Simulation summary

Ga3Al10Zn2P6As9 (P1), close pair by GFN1-xTB (tight binding) => interaction energy of the pair (negative for attraction) 0.106 eV
Zn8CS7 (P63mc), far pair by r2SCAN+rVV10 (remark: doubtful: it includes the strain energy of another functional's geometry) => interaction energy of the pair (negative for attraction) -0.102 eV
ZnIn6P5As2 (C2), close pair by LDA (remark: doubtful: it includes the strain energy of another functional's geometry) => interaction energy of the pair (negative for attraction) 0.115 eV
BiTa4S7 (R-3m), dopants on mutually distant sites by HSE06+D3(BJ) (remark: doubtful: it includes the strain energy of another functional's geometry) => interaction energy of the pair (negative for attraction) -0.133 eV